DFT results

r2SCAN meta-GGA gives YNiB2 (Pnma) (spin-orbit: if heavy) a logarithmic mean energy of the phonons that couple of 23.8 meV, a London penetration depth without defects in r2SCAN, with any correction for spin-orbit coupling of 97 nm, a coherence length without defects in r2SCAN, with any correction for spin-orbit coupling of 57 nm, a spread of the superconducting gap over the Fermi surface in r2SCAN, with any correction for spin-orbit coupling of 26 % and a product of λ and the phonons' mean square energy in r2SCAN, with any correction for spin-orbit coupling of 782 meV².
GGA-PBEsol gives Sc$_{2}$BiS (R$\bar{3}$m, #166) a volume of 21 Å³/atom.
DD-RSH-CAM predicts that Li on Ca's site in CaSe2O5 (Pbca) has a transition level above valence band (0/-1) of 1.71 eV and a transition level below conduction band (0/-1) of 4.87 eV.
r²SCAN+U+rVV10 gives ordered VI$_{1.5}$Br$_{1.5}$ (Pm, #6) a distance to the next valence band of its spin of 0.01 eV.
r²SCAN+U predicts that HgIn$_{2}$NpCl$_{6}$ (R3, #146) has an energy above hull of 152 meV/atom and a density of 3.95 g/cm³.
GGA-PBEsol gives W$_{3}$Cr$_{5}$ (P4/mmm, #123) a lowest optical phonon at the zone centre (negative if imaginary) of 72.80 cm⁻¹.
r²SCAN with HSE06's shift predicts that non-crystalline (HfO$_{2}$)$_{0.57}$(BaO)$_{0.43}$ (remark: a learned potential made the glass) has a computed Tauc gap of 5.202 eV and a refractive index at 633 nm of 1.933.
r2SCAN meta-GGA predicts that YMgZn$_{2}$ (P6$_{3}$/mmc, #194) has a reflectance (450 nm) of 51 %, a reflectance (550 nm) of 56 %, a reflectance (633 nm) of 57 % and a reflectance (650 nm) of 57 %.